monoclinic NbS3SeW (#6) / r²SCAN+rVV10 / E_exf per unit area: 24.3 meV/Å² / exfoliation energy: 76 meV per atom / E_exf (lower-energy stacking): 24.7 meV/Å² / single-layer electronic density of states at the Fermi energy: 0.39 per eV per atom / electrostatic potential step across the monolayer: 0.26 eV
monoclinic AgAuBr2Cl2 (#15) / r²SCAN+rVV10 / E_exf per unit area: 16.1 meV/Å² / exfoliation energy: 73 meV per atom / monolayer ionization energy: 6.69 eV / single-layer electron affinity: 5.74 eV
trigonal Ca2I6Mg (#162) / r²SCAN+rVV10 / E_exf per unit area: 10.5 meV/Å² / exfoliation energy: 58 meV per atom / E_exf (lower-energy stacking): 10.7 meV/Å²
monoclinic AsSeTe (#12) / r²SCAN+rVV10 / E_exf per unit area: 19.6 meV/Å² / exfoliation energy: 109 meV per atom / monolayer ionization energy: 4.85 eV
trigonal indium sesquiselenide (#164) / r²SCAN+rVV10 / E_exf per unit area: 18.1 meV/Å² / monolayer ionization potential: 6.553 eV / net magnetic moment per unit area of a freestanding monolayer: 0 μB per nm² / computed monolayer Eg,dir − Eg: 0.23 eV / computed band gap increase from bulk to freestanding monolayer: 0.52 eV
C7H4O3Pb (P21/c) / r²SCAN+rVV10 / E_exf per unit area: 14.1 meV/Å² / exfoliation energy: 17 meV per atom / monolayer ionization energy: 5.22 eV
monoclinic AsGe3Te6 (#11) / r²SCAN+rVV10 / E_exf per unit area: 28.7 meV/Å² / exfoliation energy: 74 meV per atom / single-layer electronic density of states at the Fermi energy: 0.43 per eV per atom / work function W of the 2D sheet: 4.67 eV / out-of-plane distance between a layer's outermost nuclei: 12.01 Å
orthorhombic AgO7Se2Ta (#63) / r²SCAN+rVV10 / E_exf per unit area: 37.2 meV/Å² / exfoliation energy: 95 meV per atom / monolayer ionization energy: 5.10 eV / single-layer electron affinity: 2.42 eV